DFT results

Compound  Symmetry  System  Functional  Remark  Result
Sn3Co6NbZr2  Immm  -  GGA-PBEsol  without LO-TO splitting  top zone-centre optical mode 232 cm^-1
SnTlCl3  R-3  -  r2SCAN+rVV10  -  theoretical minimum direct band gap 3.836 eV
zinc blende InN  -  conduction electrons  HSE06 with spin–orbit coupling  -  thermoelectric power (TEP) at 900 K with doping of 1e+18 per cubic centimetre -192 uV/K; thermoelectric power (TEP) at 900 K with doping of 1e+19 per cubic centimetre -129 uV/K
Ce5CmN6  C2/m  -  r²SCAN  -  cell volume per atom 16 Å3/atom
Nb2PdSe6  C2/m  -  r2SCAN+rVV10  -  real part of the dielectric function at 633 nm 12; imaginary permittivity ε″ at 633 nm 10
AlPt6Hf  P4/mmm  -  r²SCAN  -  real part of the dielectric function at 633 nm 4.6; imaginary permittivity ε″ at 633 nm 35
Ta2O5  Cm  Mo replacing Ta, Wyckoff site 2a, (x, y, z) = (0.48, 0, 0.45), atomic chemical potentials minimizing the defect formation energy  r2SCAN with HSE06 band edges  further charges may be stable  defect formation energy E^f for a mid-gap Fermi level 2.36 eV
(001)-oriented LaOSe surface  I41/acd  -  r²SCAN  may be polar  surface energy 1.5 J m⁻²
In4Ag4Ca  I4/m  -  r²SCAN  -  density of states at the Fermi level 0.31 per eV per atom
HfOS  P4/nmm  -  r²SCAN  -  cell volume per atom 13 Å3/atom
Ba3Fe2O5Te  P4/mmm  P substituting for O (site 2 of 2), 1 in 15  HSE  not the ground state  total spin magnetic moment of the cell 28.34 Bohr magnetons; maximum site-projected spin moment 4.049 Bohr magnetons
(110)-oriented SiS2-type BeBr2 surface  -  Br-terminated, with Br and 2 Be beneath, from the bulk band edges  r2SCAN+rVV10  -  E_vac − E_VBM 7.3 eV
ZnLi2SiTe4  I-4  -  r2SCAN+rVV10 shifted to the HSE06 gap  -  n(0) 2.54; ion-clamped dielectric constant 6.44; n at 589 nm 2.77; Δn (long-wavelength limit) 0.029; birefringence (λ = 589 nm) 0.059; lowest photon energy with direct absorption coefficient α_dir ≥ 1 μm⁻¹ 2.88 eV
CoHf2As  P21/m  -  r²SCAN  -  ⟨q_Bader⟩(Hf) 1.52 e; ⟨q_Bader⟩(Co) -1.51 e; ⟨q_Bader⟩(As) -1.53 e
Al2Pd5ScY2  P4/mbm  -  r²SCAN  -  electron occupation of the 3p subshell per aluminum atom 2.2; normalized first moment of the occupied Al 3p projected density of states about E_F -3.40 eV
(331)-oriented MgPo surface  F-43m  -  r²SCAN  may be polar  surface energy 0.4 J m⁻²
Zr2BS MAX phase  -  -  r²SCAN  -  CIELAB lightness L* 69; a* 5; CIELAB b* 4; metric chroma C*_ab 6
AlPSe4  I222  -  r2SCAN+rVV10  -  ⟨q_Bader⟩(Al) 2.24 e; ⟨q_Bader⟩(P) 0.51 e; ⟨q_Bader⟩(Se) -0.69 e
ZnPdRhHf  I-4m2  -  r²SCAN  -  unsigned quadrupole coupling constant (QCC) of Zn 5.01 MHz; highest NQR transition frequency for Zn 1.50 MHz
AgVZr  P4/nmm  -  r²SCAN  -  density of states at the Fermi level 0.85 per eV per atom
CuBr (110) [F-43m] with an InGaAs2 (112) [P-4m2] [zincblende (110)] overlayer  -  -  r2SCAN+rVV10 with HSE06 band edges  not checked against measurements  VBO (InGaAs2 relative to CuBr) 0.71 eV; CBO (InGaAs2 relative to CuBr) -0.92 eV
CoIr4  R-3m  -  HISS  -  cell volume per atom 14 Å3/atom
NaY3F10  Fm-3m  -  r2SCAN shifted to the HSE06 gap  -  lowest photon energy with direct absorption coefficient α_dir ≥ 10 μm⁻¹ 9.59 eV; absorption coefficient at 589 nm from direct transitions 0.00 per μm; limiting efficiency of a 0.5-micrometre-thick solar cell based on the direct absorption spectrum 0.0 %
paramontroseite VO2  Pnma  (010)-plane biaxial strain: -1.6%  PBEsol+SOC  -  net magnetic moment μ 0.3 μB per atom
SnAu4P10  R3m  p-type transport  HSE06 with spin–orbit coupling  -  thermoelectric power (TEP) at 900 K with doping of 1e+18 per cubic centimetre -13 uV/K; thermoelectric power (TEP) at 900 K with doping of 1e+19 per cubic centimetre -6 uV/K; thermoelectric power (TEP) at 900 K with doping of 1e+20 per cubic centimetre 43 uV/K; thermoelectric power (TEP) at 900 K with doping of 1e+21 per cubic centimetre 62 uV/K
TaZrTe4  C2/m  -  r2SCAN+rVV10  -  electric field gradient V_zz at Zr -6.01 ×10²¹ V/m²; Zr quadrupolar asymmetry parameter η_Q 0.25; unsigned quadrupole coupling constant (QCC) of Zr 25.6 MHz; highest NQR transition frequency for Zr 7.57 MHz; electric field gradient V_zz at Ta -16.4 ×10²¹ V/m²; Ta quadrupolar asymmetry parameter η_Q 0.34
La2Cu5Ge3  P4mm  -  r²SCAN  -  theoretical band gap 0.0 eV
MnBiS2Br  C2/m  -  r²SCAN  -  K/G 1.64; longitudinal elastic wave velocity (v_l) 3.63 km s⁻¹; shear wave velocity 2.11 km s⁻¹; mean acoustic wave velocity 2.34 km s⁻¹; Debye characteristic temperature 242 K; κ_min 0.53 W m⁻¹ K⁻¹
RuCo4Li4Si  P2/m  -  GGA-PBEsol  -  highest magnetic moment on any atom 1.20 Bohr magnetons; saturation magnetisation μ_0M_s 0.49 T; unsigned degree of spin polarisation at E_F 60 %
Al2Cu2Ca  I4/mmm  -  r²SCAN  -  ε_2^inter(0.5 eV) 45; ε_2^inter(0.75 eV) 50; ε_2^inter(1 eV) 24; ε_2^inter(1.25 eV) 18; ε_2^inter(1.5 eV) 15; ε_2^inter(2 eV) 11
In11GdGe6Te35Se  P1  -  r2SCAN+rVV10  -  mass density 5.26 g/cm3; formation energy with respect to competing phases 138 meV atom⁻¹; E_coh 2.95 eV atom⁻¹
CuZrSbO5  Cc  -  r2SCAN+rVV10  -  formation enthalpy -2.1 eV atom⁻¹